DFT results

Within DFT (LDA), orthorhombic WAg intermetallic [Cmme] is found to have a unit cell volume (8 atoms) of 125.9 Å³.